DFT results

crystal & space group & system & theory & remark & result \\
\hline
triclinic C$_4$H$_9$NaO$_7$ & P$\bar{1}$ & - & r²SCAN+rVV10 & - & elastic constant C$_{44}$ 4.2 GPa; elastic constant C$_{55}$ 10.7 GPa; elastic constant C$_{66}$ 3.2 GPa; elastic constant C$_{14}$ 0.2 GPa; elastic constant C$_{15}$ 2.1 GPa; elastic constant C$_{16}$ 0.9 GPa \\
tetragonal HfRuPtAl & I$\bar{4}$m2 & - & DFT (r2SCAN) & metallic, and in good metals electrons carry most of the heat & bulk modulus divided by modulus of rigidity 2.19; speed of sound (longitudinal) 5.07 km s⁻¹; shear-wave speed c$_s$ 2.70 km s⁻¹; average sound velocity 3.02 km s⁻¹; Debye temperature 359 K; minimum phonon thermal conductivity 0.93 W m-1 K-1 \\
monoclinic Zn$_2$HfO$_4$ & C2/m & - & DFT (r2SCAN) & - & average on-site IFC (Zn) 184 N/m; average on-site IFC (Hf) 342 N/m; average on-site IFC (O) 211 N/m \\
V2WGe6 & C222 & - & DFT (r2SCAN) & - & ρλ along the worst axis 55.4 ×10⁻¹⁶ Ω m² \\
triclinic NaSr$_3$SiS$_3$ & P$\bar{1}$ & - & DFT (r2SCAN) & - & volume 27 Å3/atom \\
cubic MnPo & F$\bar{4}$3m & - & r²SCAN+rVV10 & - & bulk modulus 37 GPa \\
orthorhombic ScZr$_2$Ni$_3$Al$_3$ & Amm2 & - & DFT (r2SCAN) & - & per-atom electron population of the occupied Al(3p) states 2.5; aluminum 3p band centre (filled states only, Fermi level at zero) -2.84 eV \\
BaNiIn6 & P4/mmm & - & DFT (r2SCAN) & - & d$_{NN}$(Ni–In) 2.77 Å; nearest-neighbour In–In distance 2.81 Å; d$_{NN}$(Ba–In) 3.62 Å \\
monoclinic NaCa$_2$PbCl$_8$ & P2/m & - & r²SCAN+rVV10 & - & calculated band gap 0.3 eV \\
hexagonal Cs$_3$B$_6$H$_{12}$Se$_4$Br & P6$_3$mc & B on the Se site (B$_{\mathrm{Se}}$), 6c position, (x, y, z) = (0.23, 0.77, 0.6) & r²SCAN with HSE06 band edges & - & ZPL energy for electron capture by the 0 charge state 2.25 eV; Franck–Condon relaxation energy on electron trapping by the 0 charge state 0.72 eV; average phonon energy for electron capture in charge state 0 86 meV; configuration-coordinate crossing-point barrier for electron capture by the 0 charge state 0.81 eV; emission peak energy for radiative electron capture in charge state 0 1.53 eV; PL FWHM (300 K, electron capture, initial charge 0) 0.61 eV \\
tetragonal NdMnPO & P4/nmm & (102) facet, terminated by MnO over P & DFT (r2SCAN) & 4f levels left out & occupied surface-state energy referenced to the valence band top 0.20 eV; mean tensile surface stress (τ$_{11}$ + τ$_{22}$)/2 1.4 N/m \\
TiAl7 & P4/nmm & spin-orbit: if heavy & r²SCAN with the coupling to phonons & - & Sommerfeld coefficient γ (r2SCAN, SOC-corrected where applicable) 10.67 mJ/(mol K²) \\